DFT (r2SCAN) predicts that Cu6Sr2P3 (space group P-62m, no. 189) has a width of hyperbolic range of 0.29 eV and a mean interband ε2 from 800 to 2500 nm of 12.
DFT (r2SCAN) gives GaPtMgCa (space group Cmc2_1, no. 36) a width of hyperbolic range of 0.00 eV and a mean interband ε2 from 800 to 2500 nm of 34.